1. PaIr3B2 (P6/mmm): PBEsol theoretical VBM–CBM gap 0.00 eV
2. Hf6SnBi2 (P-62m), under uniaxial strain of +3% in the [0001] direction: HISS theoretical VBM–CBM gap 0.00 eV
3. Pt2AgAuGa4 (Pm): HSE06 theoretical VBM–CBM gap 0.00 eV
4. Ga5PSb4 (Imm2): mBJ theoretical VBM–CBM gap 0.76 eV